Calculated properties

Crystal & Space group & System & Theory & Remark & Result \\
\hline
(1 0 0) monoclinic Ba$_{2}$V$_{2}$Te$_{2}$O$_{11}$ surface & P2$_{1}$/m, No. 11 & O (out of VO) termination above O, V (out of VO) and O & r2SCAN & - & surface energy 0.54 J/m2 \\
SnF$_{4}$(001) on top of hexagonal MoS$_{2}$(0001) & - & - & r2SCAN+rVV10 with HSE06 band edges & - & valence offset (film less substrate) -5.65 eV; conduction offset (film less substrate) -1.55 eV \\
hexagonal Rh$_{3}$InBi$_{2}$ & P$\bar{6}$, No. 174 & - & rev-vdW-DF2 & - & formation energy -0.13 eV/atom \\
cubic Ti$_{6}$SnPb & F4$_{1}$32, No. 210 & 2 + 2 superlattice & r2SCAN+rVV10 & - & formation energy -0.26 eV/atom \\
trigonal Mg$_{2}$Y$_{3}$Sn & P$\bar{3}$m1, No. 164 & - & MGGAC & - & density of states within about 0.2 eV of the Fermi level 0.480 states/eV per atom \\
Pt$_{2}$Si(101)/LuPO$_{4}$(100) stack & - & - & r2SCAN+rVV10 & this method failed a lab check: work of separation & work of separation 0.728 J/m² \\
hexagonal BaAsSi & P$\bar{6}$m2, No. 187 & - & AM05 & - & volume 26.7 Å³/atom \\
hexagonal Ti$_{6}$BP$_{2}$ & P$\bar{6}$2m, No. 189 & - & r2SCAN & - & wavelength (dip in reflectance) 440 nm; reflectance (dip in reflectance) 41 % \\
tetragonal ZnIn$_{2}$SnSb$_{4}$ & I$\bar{4}$2m, No. 121 & at 300 K & r2SCAN+rVV10 & - & median free path (heat carriers) 210 nm; median speed (heat carriers) 1.9 km/s; median lifetime (heat carriers) 100 ps \\
orthorhombic Hf$_{3}$Ni$_{4}$Ge$_{4}$ & Immm, No. 71 & - & r2SCAN & - & plasma frequency 2.18 eV; rms Fermi velocity 2.81 ×10⁵ m/s; resistivity times mean free path 38.0 ×10⁻¹⁶ Ω m²; lowest plasma frequency 1.32 eV; highest plasma frequency 2.78 eV; resistivity times mean free path along best axis 27.6 ×10⁻¹⁶ Ω m² \\
YMg2Ag2 & P-3m1 & - & r2SCAN & - & absorption of a small sphere in water (400 to 700 nm) 23 μm²/μm³; absorption of a small sphere in water (700 to 1350 nm) 6.4 μm²/μm³ \\
Zr6Ni16Al7 & Fm-3m & - & r2SCAN & - & interband ε2 (0.5 eV) 146; interband ε2 (0.75 eV) 57; interband ε2 (1 eV) 34; interband ε2 (1.25 eV) 27; interband ε2 (1.5 eV) 25; interband ε2 (2 eV) 24 \\
tetragonal Ta$_{2}$FePtSn$_{2}$ & I$\bar{4}$2d, No. 122 & conduction-band electrons & HSE06+SOC & - & highest power factor over relaxation time (with a coefficient of at least 100 microvolt per K, 600 K) 20 ×10¹⁰ W/(m K² s) \\
MgHg6Te7 & Cm & neutral Hg interstitial, 42-atom cell, from the pure elements & optPBE-vdW & doubtful: it includes the strain energy of another functional's geometry & formation energy 1.45 eV \\
monoclinic KWO$_{3}$F & P2$_{1}$/m, No. 11 & - & an optimally tuned hybrid (PBE-based) & - & tuned share of exact exchange at short range 24.9 %; spread of the Wannier function that it's tuned on 1.07 Å² \\
hexagonal Sr$_{3}$PtAl$_{3}$Sn$_{2}$ & P$\bar{6}$2m, No. 189 & - & TPSS & - & density of states within about 0.4 eV of the Fermi level 0.454 states/eV per atom \\